First-principles data

A Cu_Mg center in MgSeO4 (space group Cmcm, No. 63) was studied in r2SCAN with HSE06 band edges, where its donor level (+/0) above Ev equals 1.06 eV, its donor ionization energy (+/0) equals 4.28 eV, its acceptor ionization energy (0/−) equals 3.83 eV and its acceptor level (0/−) below Ec equals 1.51 eV.
La2RhGe2 (space group C2/m) was studied in DFT-r2SCAN, where its absorptive part of the interband relative permittivity at 0.5 eV equals 38, its absorptive part of the interband relative permittivity at 0.75 eV equals 32, its absorptive part of the interband relative permittivity at 1 eV equals 24, its absorptive part of the interband relative permittivity at 1.25 eV equals 21, its absorptive part of the interband relative permittivity at 1.5 eV equals 20 and its absorptive part of the interband relative permittivity at 2 eV equals 16.
A V_I center in CuC3NH4I (space group P-1, No. 2) was studied in DFT-HSE06 (remark: further charges may be stable), where its transition level (+/−) above Ev equals 1.89 eV and its transition level (+/−) below Ec equals 0.14 eV.
Within r2SCAN+rVV10, K3GdBr3Cl3 (space group R3) is found to have a distance to the convex hull of 46 meV atom⁻¹, an atomisation energy per atom of 3.79 eV atom⁻¹ and a theoretical density of 2.99 g/cm3.
Ba3GeO (space group I4/mcm, No. 140) was studied in r2SCAN+rVV10, where its DOS effective mass md* of the conduction band equals 0.34 m₀, its effective conduction band density of states (300 K) equals 4.9e+18 per cm³, its spacing of the two lowest CBs equals 0.01 eV, its valence-band hole effective mass equals 0.24 m₀, its hole DOS mass mdh equals 0.58 m₀ and its VB effective density of states at 300 K equals 1.1e+19 per cm³.
Within DFT-r2SCAN, kesterite Cu2MgSnSe4 is found to have a Cu-projected mean phonon frequency of 113 cm⁻¹, a Mg-projected mean phonon frequency of 247 cm⁻¹, a Sn-projected mean phonon frequency of 136 cm⁻¹ and a Se-projected mean phonon frequency of 148 cm⁻¹.
Ta5B6 (space group Cmmm, No. 65) was studied in DFT-r2SCAN, where its E_f equals -0.85 eV atom⁻¹.
Within r2SCAN with spin–orbit coupling, ScInVCl6 (space group P-31c, No. 163) is found to have a magnetic anisotropy energy (MAE) of -0.012 meV per magnetic atom.